1. Hf2RhAl3 (R-3m): SCAN unit-cell volume (hexagonal axes) 294.3 Å³, number of atoms in the cell 18
2. Co2RhNi2Al5 (Amm2): MACE-MPA-0 (machine-learned potential) conventional cell volume 244.2 Å³, number of formula units Z 2, volume per atom 12.21 Å³
3. SnZrCl6 (R-3): HSEsol volume of the conventional unit cell (hexagonal axes, 24 atoms) 658.0 Å³, volume per atom 27.42 Å³
4. NaBr (Cmcm): r²SCAN volume of the unit cell (8 atoms) 223.6 Å³, volume per atom 27.96 Å³
5. Zn2SiS4 (Fd-3m): GGA-PBEsol unit-cell volume 979.9 Å³, number of formula units Z 8
6. C15H6F3NO6S (P-1): r²SCAN+rVV10 unit cell volume (Z = 2) 690.6 Å³
7. MnFePd6 (Fm-3m): PET-OMat-S (machine-learned potential) unit cell volume 475.8 Å³, number of atoms in the cell 32
8. Li2Ba2UO6 (R-3m): r²SCAN volume of the conventional unit cell (hexagonal axes) 493.0 Å³, number of atoms in the cell 33
9. Sr2TiSiO6 (P21/m): r²SCAN unit cell volume (20 atoms) 264.8 Å³
10. CmO2 (Fm-3m): rMS-RPBEl unit cell volume (12 atoms) 158.3 Å³
11. TaVMoO8 (Cm): GGA-PBEsol cell volume 291.3 Å³, number of atoms in the cell 22
12. HgCuSTe (P3m1): LDA volume of the conventional unit cell 96.79 Å³, number of formula units Z 1, volume per atom 24.20 Å³